PBE0 run on wurtzite aluminium nitride, Si at the Al position next to Ge at the Al position finished: transition level (2+/0) above E_v = 4.46 eV, transition level (0/2-) above E_v = 5.75 eV